- quartz (silica) (#154), pair made of Mg incorporated on the Si sublattice and a Na interstitial (Mg$_\text{Si}$–Na$_\text{i}$): r²SCAN (remark: the host may rearrange around Mg_Si–Na_i(+2); the host may rearrange around Mg_Si(+1); a lower state of Mg_Si(+1) may be missing) E$_{bind}$ for (Mg$_\text{Si}$–Na$_\text{i}$) (q = +2) from Mg$_\text{Si}$ (q = +1) + Na$_\text{i}$ (q = +1) (positive = bound) 0.45 eV
- LaNbO$_{3}$(TeO$_{3}$) (#2): r²SCAN electron density-of-states effective mass 8.7 m₀, effective density of states in the conduction band at room temperature 6.4e+20 cm^-3, splitting between the lowest and second-lowest conduction bands 0.01 eV, effective mass of holes 5.2 m₀, m*$_{DOS}$,h 8.8 m₀, N$_{V}$ (300 K) 6.6e+20 cm^-3
- MnRhSb6 (C2/m): r2SCAN+rVV10 density of states at the Fermi level with spin-orbit coupling 0.32 per eV per atom
- Ca$_{3}$HgCl$_{8}$ (#166): r2SCAN+rVV10 splitting of the top two valence bands 0.00 eV
- In5AsSb4 (R-3m), (11-20) surface, 8.4 Å film: HSE12s near-Fermi-level density of states (DOS, window half-width ≈ 0.2 eV) 0.478 states/eV per atom
- MgLa$_{3}$AlS$_{7}$ (#173), Br incorporated on the S sublattice (Br$_\text{S}$) (site 3 of 3), 1 in 14: HSE computed max. energy gap near E$_{F}$ 3.078 eV, computed E$_{gap}$ (HOMO-LUMO) 0.000 eV
- Li6CaCl8 (Fm-3m): r²SCAN V$_{zz}$ at the Li nucleus -0.023 ×10²¹ V/m², electric field gradient asymmetry η at the lithium nucleus 0.89, Li quadrupolar coupling magnitude 0.022 MHz, highest pure quadrupole resonance frequency of lithium 0.013 MHz, V$_{zz}$ at the Ca nucleus 0.00 ×10²¹ V/m²
- Mg2Pd6Te (P-62m): r²SCAN plasma frequency 4.27 eV, rms electron group velocity at E$_{F}$ 6.48 ×10⁵ m/s, electrical resistivity times electron MFP 18.1 ×10⁻¹⁶ Ω m², ω$_{p}$,min 3.77 eV, maximum plasma energy ħω_p 5.12 eV, ρλ product along the best axis 12.3 ×10⁻¹⁶ Ω m²
- C$_{12}$H$_{30}$N$_{2}$O$_{7}$ (#146): r2SCAN+rVV10 formation energy relative to the convex hull 198 meV/atom, atomisation energy per atom 4.13 eV atom⁻¹, D$_{calc}$ 1.39 g/cm3
- BiSn$_{4}$S$_{7}$ (#8): r2SCAN+rVV10 plasma frequency 1.26 eV, rms electron group velocity at E$_{F}$ 2.10 ×10⁵ m/s, electrical resistivity times electron MFP 69.6 ×10⁻¹⁶ Ω m², ω$_{p}$,min 0.77 eV, maximum plasma energy ħω_p 1.59 eV, ρλ product along the best axis 51.4 ×10⁻¹⁶ Ω m²
- Gd$_{2}$CI$_{2}$ (#164): HSE computed minimum direct band gap 1.15 eV, computed E$_{gap}$ with SO coupling 0.87 eV
- CsRbMg$_{3}$SiAs$_{4}$ (#3), +4.5% shear strain between [010] and [100]: GGA-PBEsol (remark: doubtful) static dielectric constant κ 13.8
- BaSrMgZn (F-43m): r²SCAN plasma frequency 3.61 eV, rms electron group velocity at E$_{F}$ 4.86 ×10⁵ m/s, electrical resistivity times electron MFP 19.4 ×10⁻¹⁶ Ω m²
- monoclinic N15NaSc3Ti5V6 (C2, no. 5): GGA-PBEsol (remark: the magnetic order is undecided) net magnetization 0.00 Bohr magnetons per atom
- CaLaMgTaO$_{6}$ (#7): r²SCAN shear modulus 84 GPa, Young's modulus (Y) 213 GPa
- ZrTa$_{2}$Ir$_{2}$Ga$_{2}$ (#166): r²SCAN average Bader volume of Zr 15.7 Å3, average Bader volume of Ta 14.1 Å3, average Bader volume of Ir 24.5 Å3, average Bader volume of Ga 17.1 Å3